Simulation summary

Pb5Se4Te (C2/m), +1.5% uniaxial strain along [001] by HISS → computed Eg (direct) 0.981 eV, energy difference ΔE with respect to the unstrained lattice 1.065 meV per atom, longitudinal stress in uniaxial tension (+) or compression (−) 0.769 GPa